Computed values

formula & space group & theory & remark & result \\
\hline
heterogenite-3R (HCoO$_{2}$) & - & r2SCAN+rVV10 & - & volume of the conventional unit cell (hexagonal axes, Z = 3) 90.10 Å³; volume per atom 7.508 Å³ \\
Ta$_{3}$SiBi$_{2}$ & P$\bar{1}$, no. 2 & r2SCAN+rVV10 & - & volume of the conventional unit cell (Z = 8) 1068 Å³ \\
K$_{2}$LiMnP$_{2}$ & P$\bar{4}$m2, no. 115 & DFT (PBE) & - & volume of the conventional unit cell (6 atoms) 137.2 Å³; volume per atom 22.86 Å³ \\
CuPt$_{2}$O$_{3}$ & C2/m, no. 12 & DFT (r2SCAN) & - & volume of the conventional unit cell 276.7 Å³; number of formula units Z 4 \\
Ca2LaInN & P4/mmm & MS0 & - & volume of the conventional unit cell 126.2 Å³; number of atoms in the cell 5; volume per atom 25.25 Å³ \\
TaBi$_{2}$SbO$_{10}$ & P4mm, no. 99 & MACE-MPA-0 (machine-learned potential) & doubtful: it relaxed to a cell whose proportions differ from the given one's by over 8% & volume of the conventional unit cell 316.5 Å³; number of atoms in the cell 14 \\
Y$_{5}$CoGe$_{3}$ & P6$_{3}$/mcm, no. 193 & DFT (r2SCAN) & - & volume of the conventional unit cell (18 atoms) 420.8 Å³; volume per atom 23.38 Å³ \\
BP & Fmm2, no. 42 & GFN1-xTB (tight binding) & - & volume of the conventional unit cell (Z = 4) 128.4 Å³ \\